DFT results

1. AlCd2AgO4 (I-42m): r2SCAN magnetic moment 0.00 μB/formula unit
2. TcO3 (Pm-3m): r2SCAN magnetic moment 0.00 μB/formula unit
3. KLaPdO3 (C2/m): r2SCAN magnetic moment 0.00 μB/formula unit
4. La3As4 (I-43d): PBEsol magnetic moment 0.00 μB/formula unit
5. HfTa2O7 (Pnma): r2SCAN+rVV10 magnetic moment 0.00 μB/formula unit
6. Mn5Sb2 (Ibam): r2SCAN magnetic moment 1.3 μB/formula unit
7. YCo3 (R-3m): PBE magnetic moment 3.55 μB/formula unit
8. AlBS3 (C2/m): r2SCAN magnetic moment 0.00 μB/formula unit
9. BiCa4AsI2 (R-3m): PBEsol magnetic moment 0.00 μB/formula unit
10. cubic perovskite MnSrO3: r2SCAN (remark: not the ground state) magnetic moment 3.04 μB/formula unit
11. BiRbSiS4 (P21/c): r2SCAN magnetic moment 0.00 μB/formula unit
12. SeS2 (C2): r2SCAN magnetic moment 0.00 μB/formula unit